Calculated properties

[r2SCAN+U] MgFeTeO₆ in No. 149: cell volume V = 99.27 Å³, number of atoms in the cell = 9, volume per atom = 11.03 Å³
[EAM (force field)] Ni₅Cu₂Au₂ intermetallic in No. 71: unit cell volume (18 atoms) = 223.0 Å³, volume per atom = 12.39 Å³
[SevenNet-0 (machine-learned potential)] chromium iron germanide CrFe₃Ge₈ in No. 21 (remark: doubtful: it relaxed to a cell whose proportions differ from the given one's by over 8%): unit cell volume (24 atoms) = 355.4 Å³
[r²SCAN] calcium hafnium sulfide Ca₂HfS₄ in No. 55: cell volume V = 316.8 Å³, number of formula units Z = 2, volume per atom = 22.63 Å³
[PET-OMat-S (machine-learned potential)] Pb₄SSeTe₂ in No. 25: cell volume V = 256.6 Å³, number of formula units Z = 1
[r²SCAN] lead hafnium fluoride Pb₂HfF₈ in No. 12: volume of the conventional unit cell = 372.7 Å³, number of formula units Z = 2
[LDA] AsP in No. 160: cell volume (hexagonal axes) = 107.6 Å³, number of atoms in the cell = 6, volume per atom = 17.94 Å³
[PBE+U] Ba3MnVO7 in I4mm: conventional cell volume = 344.2 Å³, number of atoms in the cell = 24, volume per atom = 14.34 Å³
[Tersoff (force field)] CSi₃ in No. 115: cell volume V (4 atoms) = 57.35 Å³
[PBE] Sr in Im-3m: unit cell volume = 107.6 Å³, number of atoms in the cell = 2
[r²SCAN] Pd₆Bi intermetallic in No. 166: unit cell volume (hexagonal axes, Z = 3) = 340.8 Å³, volume per atom = 16.23 Å³
[HISS] InAsO4 in Cmmm: volume of the conventional unit cell = 128.0 Å³, number of atoms in the cell = 12, volume per atom = 10.67 Å³
[vdW-DF-cx] NaCl-type NaBr: cell volume V = 216.1 Å³, number of formula units Z = 4
[SevenNet-l3i5 (machine-learned potential)] keatite (SiO₂): volume of the conventional unit cell (Z = 12) = 523.8 Å³, volume per atom = 14.55 Å³
[SevenNet-l3i5 (machine-learned potential)] NiAs-type NiSb: unit cell volume (Z = 2) = 70.06 Å³
[PBE] ordered NiGe₀.₅Si₀.₅ in No. 26: unit-cell volume (8 atoms) = 103.9 Å³
[HSE06] Ru₃Sn₄ intermetallic in No. 166: volume of the unit cell (hexagonal axes, 21 atoms) = 380.1 Å³
[MACE-MPA-0 (machine-learned potential)] scandium tantalum oxide ScTaO₄ in No. 109: unit cell volume = 293.1 Å³, number of formula units Z = 4
[r²SCAN] Ag₃InGa₉ intermetallic in No. 12: cell volume V = 501.0 Å³, number of atoms in the cell = 26, volume per atom = 19.27 Å³
[SevenNet-0 (machine-learned potential)] cadmium zinc tin oxide CdZn₃SnO₆ in No. 160: unit-cell volume (hexagonal axes, 33 atoms) = 434.5 Å³
[HISS] cesium plutonium chloride Cs₂PuCl₆ in No. 164: cell volume V = 301.3 Å³, number of formula units Z = 1, volume per atom = 33.48 Å³
[PET-OMAD-S (machine-learned potential)] Cd₃SeTe₂ in No. 156: volume of the unit cell (Z = 1) = 192.9 Å³
[r²SCAN] Ni₃Pb intermetallic in No. 221: volume of the unit cell = 53.52 Å³, number of formula units Z = 1
[HSE06] CsNa2P in R-3m: unit cell volume (hexagonal axes) = 391.5 Å³, number of atoms in the cell = 12